At the r²SCAN level, La$_6$AgSn (I4/mmm) shows a plasma frequency of 2.50 eV, an rms Fermi velocity ⟨v_F²⟩^(1/2) of 3.34 ×10⁵ m/s, a product of resistivity and mean free path of 28.0 ×10⁻¹⁶ Ω m², a minimum plasma energy ħω_p of 2.29 eV, a Drude plasma energy (maximum over directions) of 2.60 eV and a resistivity–mean free path product along the best axis of 25.5 ×10⁻¹⁶ Ω m².
According to HSE06 + SOC, electrons in the conduction band of RhSbO$_4$ (I4$_1$md) has a peak relaxation-time-normalized power factor at room temperature of 2.8 ×10¹⁰ W/(m K² s), a peak relaxation-time-normalized power factor at 600 K of 7.6 ×10¹⁰ W/(m K² s) and a peak relaxation-time-normalized power factor at 900 K of 14 ×10¹⁰ W/(m K² s).
According to r²SCAN, Rh$_2$TaSi (I4/mmm) has a Bader volume averaged over Rh sites of 15.6 Å^3, a Bader volume averaged over Ta sites of 12.4 Å^3 and a Bader volume averaged over Si sites of 13.5 Å^3.
At the HSE06 + SOC level, hole carriers in TaO(PO$_4$) (P4/n) shows a Seebeck coefficient S at T = 600 K and doping concentration 1e+18 cm⁻³ of 804 μV K⁻¹, a Seebeck coefficient S at T = 600 K and doping concentration 1e+19 cm⁻³ of 606 μV K⁻¹, a Seebeck coefficient S at T = 600 K and doping concentration 1e+20 cm⁻³ of 408 μV K⁻¹ and a Seebeck coefficient S at T = 600 K and doping concentration 1e+21 cm⁻³ of 214 μV K⁻¹.
At the PET-MAD-S 1.6 (machine-learned potential) level, Li$_4$NBr (R$\bar{3}$m) shows a lowest optical-branch frequency at the BZ center (negative for an imaginary mode) of 116.8 cm-1.
At the r²SCAN level, CaLaIrO6 (P-31c) shows an electron occupation of the 5d subshell per lanthanum atom of 1.0, a La 5d-band center vs. E$_F$ (occupied states) of -3.12 eV, an electron occupation of the 4f subshell per lanthanum atom of 0.2, a La 4f-band center vs. E$_F$ (occupied states) of -2.11 eV, an electron occupation of the 5d subshell per iridium atom of 5.8 and an Ir 5d-band center vs. E$_F$ (occupied states) of -5.78 eV.
According to r2SCAN and r2SCAN+rVV10, GeSb$_2$Te$_4$ (R3m) has a maximum polar-mode LO frequency ω$_{LO}$ of 187 cm-1.
At the r²SCAN level, InCuFe$_2$S$_4$ (I$\bar{4}$2m) shows a magnetic moment of 0.00 μB per atom.
According to r2SCAN+U, TiV$_2$O$_6$ (Cm) (at 300 K) has a median free path ℓ of the phonons that carry heat of 58 nm, a median v$_g$ (heat carriers) of 3.9 km s⁻¹ and a median relaxation time τ of the heat carriers of 11 ps.
According to r²SCAN, Ti$_4$Ir$_2$Cu$_3$ (P$\bar{3}$m1) has a magnetic moment of 0.00 μB per atom.
According to r²SCAN, Ta$_3$NbAs$_4$S$_4$ (Pm) has a volumetric mass density of 8.208 g/cm3, a mean nearest-neighbour distance of 2.489 Å, a cell parameter a of 6.520 Å, a unit cell dimension b of 4.974 Å, a c-axis lattice parameter of 6.636 Å and a lattice angle β of the conventional cell of 90.20 deg.
At the r2SCAN+U level, MgCrAs$_2$O$_7$ (P2$_1$/c) shows an average volume per atom of 12.3 Å^3/atom.
At the r²SCAN level, Sc$_4$Pd$_2$Cu (R$\bar{3}$m) shows a volume-specific absorption cross-section σ$_{abs}$/V of a small sphere in H₂O (400–700 nm) of 26 μm²/μm³ and a volume-specific absorption cross-section σ$_{abs}$/V of a small sphere in H₂O (700–1350 nm) of 7.4 μm²/μm³.
According to r²SCAN, the silicon–hydrogen complex (Si$_{\mathrm{Al}}$–H$_{\mathrm{i}}$) in theta-Al$_2$O$_3$ has a (2+/0) thermodynamic transition level above the valence band edge of 2.72 eV.
At the r²SCAN level, Nb3MoC4 (Cmmm) shows a modulus of rigidity (G) of 211 GPa and a Young's modulus E of 519 GPa.
At the r2SCAN+rVV10 level, non-crystalline 75PbO-25Ga$_2$O$_3$ (mol%) (remark: a learned potential made the glass; this method failed its lab check; its conductivities tend to be low) shows an Allen-Feldman thermal conductivity at 600 K of 0.391 W/m·K.
According to r²SCAN, Zr4SnN3 (P63/mmc) has a L* of 86, a CIELAB red-green coordinate a* of -6, a CIE 1976 b* coordinate of 9 and a C*$_{ab}$ of 11.
At the r²SCAN level, CaAgSi$_2$ (Cmcm) shows an average volume per atom of 19.6 Å^3/atom.
At the r²SCAN level, Zr$_5$Ge$_2$As$_2$ (Cmce) shows a R at λ = 450 nm of 40 %, a R at λ = 550 nm of 43 %, a R at λ = 633 nm of 46 % and a R at λ = 650 nm of 47 %.
According to r2SCAN+D3(BJ), PtNO$_2$F$_6$ (Cmmm) (at 1 GPa) (remark: without LO-TO splitting) has a maximum zone-center phonon frequency (no LO-TO splitting) of 2448 cm-1.
At the r2SCAN with HSE06 band edges level, antisite zinc on the magnesium sublattice in MgZn$_2$N$_2$ (P$\bar{3}$m1) (in equilibrium with the phases into which the crystal would decompose) shows an E$_{form}$ at the VBM (q = 0) of 0.74 eV.
According to r²SCAN, Sr$_2$Al$_7$ (P$\bar{3}$m1) has a bare conduction-electron plasma energy E$_p$ of 4.11 eV, a minimum unscreened plasma energy over polarizations of 2.86 eV, an energy of the lowest plasmon mode of 12.97 eV, a Q$_{LSP}$ (−ε′/ε″) at 633 nm of 0.33, a fraction of incident sunlight absorbed by an opaque specimen of 32 % and a visible light transmission (VLT) through a 10 nm film of 15 %.
According to optB88-vdW, Sr$_4$GeSI$_2$ (P2/m) has a lowest optical-branch frequency at the BZ center (negative for an imaginary mode) of 50.43 cm-1.
At the HSE level, Rb2Zr(IO3)6 (R-3) shows an ion-clamped dielectric constant of 3.53, a RI of 1.88, a refractive index anisotropy (Δn) of 0.020, a sub-gap reflectivity R of 0.093 and an electronic polarizability of 49.4 Å³ per formula unit.
At the r²SCAN level, AgCuF$_6$(11$\bar{2}$0) surface (R$\bar{3}$) (7.9 Å film) shows a largest single-site spin moment (m$_{max}$) of 0.036 Bohr magnetons.
According to r²SCAN, the carbon–magnesium complex (C$_{\mathrm{O}}$–Mg$_{\mathrm{In}}$) in c-In$_2$O$_3$ (remark: C_O–Mg_In(+5) may not be converged; C_O(+6) may not be converged) has a complex binding energy (> 0 is attractive) for (C$_{\mathrm{O}}$-Mg$_{\mathrm{In}}$)$^{•••••}$ from C$_{\mathrm{O}}^{••••••}$ + Mg$_{\mathrm{In}}$′ of 3.52 eV.
At the r²SCAN level, MgAgAu$_4$Al$_2$ (R$\bar{3}$m) (remark: metallic, and in good metals electrons carry most of the heat) shows a B/G of 6.62, a compressional wave velocity of 3.51 km s⁻¹, a transverse elastic wave velocity v$_t$ of 1.25 km s⁻¹, an average sound velocity of 1.42 km s⁻¹, a Θ$_D$ of 165 K and a κ$_L$,min of 0.51 W/m·K.
According to r2SCAN+rVV10, PrMg$_2$(111) deposited on Bi$_2$Ru$_2$O$_7$(111) has an interfacial work of separation of 3.56 J/m2, a shortest film–substrate distance of 1.96 Å and a contact potential difference Φ(PrMg$_2$) − Φ(Bi$_2$Ru$_2$O$_7$) of -0.44 eV.
According to r²SCAN, KAlP$_4$O$_{12}$ (C2/m) has a modulus of rigidity (G) of 28.1 GPa, a Young's modulus E of 71.3 GPa, a Poisson's coefficient ν of 0.27, a volumetric mass density of 2.49 g/cm3, a bulk modulus of 50.5 GPa and a universal anisotropy of 2.4.
According to r2SCAN with HSE06 band edges, Li on Sr's site in Sr6Al7O16F (I-42d) (site 8d at 0.64 0.25 0.12, in the growth that favours it most) (remark: further charges may be stable) has an E$_{form}$ at the VBM (q = +1) of 2.11 eV, an E$_{form}$ at the VBM (q = 0) of 1.91 eV and an E$_{form}$ at the VBM (q = -1) of 4.04 eV.
According to r2SCAN + SOC, electrons in the conduction band of In$_3$GaN$_4$ (Cm) (remark: The undoped crystal's own electrons and holes change the coefficient by 10 μV/K or more up to 10¹⁸ per cm³ at 600 K and up to 10¹⁸ at 900 K, and the second set's often at heavier doping and lower temperature too. Those values hang on the gap, and on giving electrons and holes the same relaxation time. r2SCAN usually makes a gap too narrow. HSE06 gives these bands a gap of 1.02 eV) has a Seebeck coefficient S at T = 600 K and doping concentration 1e+18 cm⁻³ of -210 μV K⁻¹ and a Seebeck coefficient S at T = 600 K and doping concentration 1e+19 cm⁻³ of -95 μV K⁻¹.
According to r²SCAN, Ba$_2$Au$_7$Bi (P$\bar{4}$m2) has an electron occupation of the 5p subshell per barium atom of 6.0, a Ba 5p-band center vs. E$_F$ (occupied states) of -13.69 eV, an electron occupation of the 5d subshell per gold atom of 9.8, an Au 5d-band center vs. E$_F$ (occupied states) of -4.18 eV, an electron occupation of the 6s subshell per bismuth atom of 1.9 and a Bi 6s-band center vs. E$_F$ (occupied states) of -11.04 eV.